Within r2SCAN, ZnFe4V (#216) is found to have an unscreened Drude ħω_p of 3.66 eV, a lowest plasmon excitation energy of 14.50 eV, a solar absorptance of an opaque sample of 38 %, a luminous transmittance T_lum for a 10 nm thin film of 18 % and an average interband dielectric loss factor ε″ over the 800–2500 nm band of 54. Sr3Ni2Sn4 (C2/m) was studied in r2SCAN, where its second-order elastic constant C46 equals -2.8 GPa. V5Pd (Cmmm) was studied in HSE06, where its computed bandgap equals 0.00 eV. Within PBEsol, thenardite (disodium sulfate) (#70) is found to have a total (electronic + ionic) dielectric constant of 5.8. Experimentally, Na2SO4 (Fddd) has a static permittivity of 7.9 (298 K). Within PBEsol+SOC, Al4PtCo3 (#146) is found to have a magnetization M of 0.10 Bohr magnetons per atom. Within r2SCAN, Cu2MgSi (#63) is found to have an unscreened Drude ħω_p of 5.84 eV, a lowest principal unscreened plasma frequency of 5.35 eV, a lowest plasmon excitation energy of 16.15 eV, a plasmonic quality factor −ε_1/ε_2 at 633 nm of 0.20, a solar absorptance of an opaque sample of 36 % and a luminous transmittance T_lum for a 10 nm thin film of 25 %. NbTl2FrSe4 (#121) was studied in PBEsol, where its V/N equals 33.5 Å3/atom. Within r2SCAN, La3YIr2 (C2/m) is found to have a magnetization M of 0.05 Bohr magnetons per atom. AuLa2Te (#166) was studied in r2SCAN+rVV10, where its energy above hull (E_hull) equals 83 meV atom⁻¹, its crystal binding energy relative to isolated atoms equals 4.97 eV/atom, its crystallographic density D_x equals 7.80 g/cm3 and its ΔE_f with SOC equals -1.289 eV/atom. SiGe3 (P-4m2) was studied in PBEsol, where its lowest ω_opt(Γ) (< 0 if imaginary) equals 81.70 1/cm. The V(N) defect in Ba3NF3 (#11) was studied in r2SCAN with HSE06 band edges (remark: further charges may be stable), where its unpaired-spin count for q = +3 equals 0.00, its unpaired-spin count for q = +2 equals 1 and its unpaired-spin count for q = +1 equals 0.00. The La(Hg) defect in Zn2HgTe3 (#9) (growth conditions giving the lowest defect formation energy) was studied in r2SCAN+rVV10 with HSE06 band edges (remark: further charges may be stable), where its formation energy with the Fermi level at midgap equals 2.00 eV. Within HSE06 + spin-orbit coupling, p-type carriers in barium monotelluride (BaTe) (#221) is found to have a maximum PF/τ at 300 K of 13 ×10¹⁰ W/(m K² s), a maximum PF/τ at 600 K of 44 ×10¹⁰ W/(m K² s) and a maximum PF/τ at 900 K of 86 ×10¹⁰ W/(m K² s). Mo4S7Te (#160) was studied in PET-MAD-S 1.6 (machine-learned potential) (remark: without LO-TO splitting), where its highest-frequency Γ mode without LO–TO splitting equals 445 1/cm. Within PBEsol, a (110) slab of AlCu2Y3 (#123) (9.7 Å thick) is found to have a computed bandgap of 0.00 eV. The Na(i) defect in polar orthorhombic zirconium(IV) oxide (growth conditions giving the lowest defect formation energy) was studied in r2SCAN with HSE06 band edges (remark: further charges may be stable), where its charge-state +1 formation energy (E_F at the VB maximum) equals -0.83 eV and its charge-state 0 formation energy (E_F at the VB maximum) equals 4.01 eV.